Calculated properties

| Formula | Space group | Theory | Result |
|---|---|---|---|
| niobium pentoxide (Nb$_2$O$_5$) | Cmmm, no. 65 | DFT-r2SCAN | unit cell volume (14 atoms) 193.4 Å³ |
| BaCaO₆Sn₂ | P4/mmm, #123 | DFT (LDA) | volume of the unit cell 131.6 Å³; number of atoms in the cell 10 |
| Cu$_2$Ge | P4/nmm, no. 129 | DFT-PBEsol | unit cell volume (6 atoms) 80.32 Å³ |
| BiIr₂Sm₅ | I4/mcm | DFT-r2SCAN | unit cell volume (Z = 4) 872.3 Å³ |
| SiTiV | P4/nmm, no. 129 | DFT-HSE06 | volume of the unit cell (Z = 2) 85.04 Å³ |
| ClO$_2$W | P4/mmm, no. 123 | DFT (LDA) | cell volume (Z = 1) 66.91 Å³; volume per atom 16.73 Å³ |
| Cu$_3$O$_6$V | Cmc2$_1$, no. 36 | DFT-r2SCAN | cell volume V (Z = 4) 498.8 Å³ |
| C$_3$CdZr$_4$ | P6$_3$/mmc, no. 194 | DFT-r2SCAN | unit cell volume 252.2 Å³; number of formula units Z 2 |